Q: What does DFT-r2SCAN give for defect chalcopyrite ZnGa2S4 (space group I-4)?
A: The hydrostatic bulk modulus is 51.2 GPa.

Q: What does DFT-r2SCAN give for BiSb3O8 (space group C2)?
A: The highest zone-centre vibration of the computed cell is 788.3 cm⁻¹ and the energy of mixing from BiO2 and SbO2 in the C2/c structure is -114.9 meV/atom.